Calculated properties

CdZn4S5 (Imm2) by PET-MAD-S 1.6 (machine-learned potential) → cell volume (20 atoms) 412.3 Å³, volume per atom 20.62 Å³
LuScTl2Se4 (P2/m) by DFT (PBEsol) → cell volume 207.3 Å³, number of formula units Z 1, volume per atom 25.91 Å³
Li (Im-3m) by DFT (r2SCAN) → cell volume (2 atoms) 42.09 Å³, volume per atom 21.04 Å³
Li4PoTe (P4/mmm) by r²SCAN+rVV10 → cell volume (6 atoms) 141.0 Å³